First-principles data

formula, space group, theory, V/N [A^3/atom]
FeHF4, Imma, r²SCAN+U, 9.9